Computed values

Task: estimate the HSE06 result for tetragonal SnTe (I4/mmm) (with the lattice vectors of PbTe).
Answer: calculated minimum direct energy gap 1.042 eV
Experimentally, unstrained SnTe (Fm-3m) has a band gap of 0.3 eV (0 K).

Q: What does r2SCAN give for orthorhombic Ba3Ga2Si3 (Cmcm)?
A: The formation energy is -0.45 eV atom⁻¹.